Computed values

La<sub>2</sub>Ru<sub>3</sub>RhSi<sub>4</sub> (space group P-4m2, No. 115)
functional: DFT-r2SCAN
dimensionless electron–phonon coupling (EPC) strength λ: 0.29
partial λ of the lowest three phonon branches relative to λ<sub>tot</sub>: 17 %
SC transition temperature (Tc): 0.00 K
anisotropic superconducting transition temperature: 0.00 K
phonon-enhanced Sommerfeld coefficient: 13 mJ/(K² mol of formula units)
spin-summed Fermi-level DOS: 0.42 per eV per atom